With GGA-PBEsol, we obtain for RuPt₄NiAl₄ intermetallic (Amm2) a unit cell volume (Z = 2) of 289.2 Å³ and a volume per atom of 14.46 Å³.
With r²SCAN, we obtain for KNaNbOF₅ (P4/nmm) a unit cell volume (Z = 2) of 295.5 Å³.
Calculations on ordered In₀.₅Ga₀.₅AlO₃ (C2/c) with r²SCAN yield a unit cell volume (40 atoms) of 463.6 Å³ and a volume per atom of 11.59 Å³.
Calculations on Zr₃Cr₃Si₅Sn (Immm) with GGA-PBE yield a unit cell volume (Z = 4) of 752.2 Å³.